First-principles data

## Lu2IrCo [P4/mmm]
PBEsol results
cell volume V (Z = 1): 70.15 Å³
volume per atom: 17.54 Å³

## MoSTe [R3m]
PBE+rVV10L results
unit-cell volume (hexagonal axes, Z = 3): 192.8 Å³

## B31 rhodium germanide
LAK results
unit-cell volume (Z = 4): 125.6 Å³

## intermetallic Ta4Re [I4/m]
r2SCAN results
unit cell volume: 173.0 Å³
number of atoms in the cell: 10

## aluminum antimonide (AlSb)
PET-MAD-S 1.6 (machine-learned potential) results
cell volume (8 atoms): 236.5 Å³
volume per atom: 29.56 Å³

## Na3As-type lithium phosphide
vdW-DF-cx results
volume of the conventional unit cell (8 atoms): 121.6 Å³

## wurtzite mercuric selenide
HSE06+D3 results
unit-cell volume: 112.8 Å³
number of formula units Z: 2

## SbGaSe2Te [R3m]
PBE+D3(BJ) results
unit cell volume (hexagonal axes, Z = 3): 383.4 Å³

## intermetallic HoIrAl [Pnma]
PBE results
cell volume V (12 atoms): 229.1 Å³
volume per atom: 19.09 Å³

## Au2Pd2SnSb [R3m]
SG4 results
unit cell volume (hexagonal axes, 18 atoms): 366.2 Å³

## intermetallic CoPt2 [I41/amd]
MEAM (force field) results
volume of the unit cell: 338.0 Å³
number of formula units Z: 8
volume per atom: 14.08 Å³

## intermetallic Ti2Ta3V3 [Immm]
PBEsol results
volume of the unit cell (Z = 2): 249.8 Å³

## Al5As3Se3 [Pmm2]
PET-MAD-S 1.6 (machine-learned potential) results
conventional cell volume (11 atoms): 265.0 Å³
volume per atom: 24.09 Å³

## intermetallic FeCo3Ga4 [P4/mmm]
MACE-MPA-0 (machine-learned potential) results
conventional cell volume: 96.39 Å³
number of atoms in the cell: 8
volume per atom: 12.05 Å³

## rocksalt zirconium monoarsenide
r2SCAN results
volume of the conventional unit cell: 162.7 Å³
number of atoms in the cell: 8

## cadmium zinc arsenide CdZnAs4 [F222]
HSE06 results
unit cell volume: 564.2 Å³
number of formula units Z: 4

## SnGeSi4 [Imm2]
PBEsol results
cell volume V: 271.0 Å³
number of atoms in the cell: 12

## Ag8Ni [I4/mmm]
PBEsol results
unit cell volume (Z = 2): 286.9 Å³

## cubic BZO [Pm-3m]
r2SCAN results
cell volume V: 74.35 Å³
number of formula units Z: 1
volume per atom: 14.87 Å³

## intermetallic CaNiIn2 [Cmcm]
PBEsol results
unit cell volume: 331.7 Å³
number of formula units Z: 4

## intermetallic W7Co6 [R-3m]
PBEsol results
cell volume (hexagonal axes, 39 atoms): 502.2 Å³

## copper cobalt selenide CuCo3Se4 [I-42m]
r2SCAN results
volume of the conventional unit cell (16 atoms): 329.0 Å³

## LN (LiNbO3) [P4mm]
MS0 results
cell volume V: 63.05 Å³
number of atoms in the cell: 5

## cerium platinum silicide CePtSi [I41md]
r2SCAN results
unit cell volume: 256.4 Å³
number of formula units Z: 4
volume per atom: 21.37 Å³

## Mn4Se3S [P-43m]
SevenNet-0 (machine-learned potential) results
remark: not the ground state
cell volume V: 203.3 Å³
number of formula units Z: 1
volume per atom: 25.41 Å³

## strontium copper zinc phosphide Sr2CuZn2P3 [P63/mmc]
r2SCAN results
conventional cell volume (16 atoms): 329.0 Å³

## barium gold arsenide BaAuAs [P63/mmc]
PET-OMAD-S (machine-learned potential) results
unit cell volume: 160.1 Å³
number of formula units Z: 2
volume per atom: 26.68 Å³

## Sc3Sb2S [P-3m1]
r2SCAN+rVV10 results
cell volume V: 134.5 Å³
number of formula units Z: 1

## gold gallium oxide AuGaO2 [R-3m]
r2SCAN results
conventional cell volume (hexagonal axes, 12 atoms): 144.2 Å³

## tetragonal magnesium hydride
PBEsol results
cell volume: 60.06 Å³
number of atoms in the cell: 6

## Y2GaSi2 [P4/mbm]
r2SCAN+SOC results
volume of the unit cell: 205.6 Å³
number of formula units Z: 2

## cadmium magnesium zinc sulfide CdMgZnS3 [Cc]
PET-OMAD-S (machine-learned potential) results
unit cell volume (24 atoms): 528.6 Å³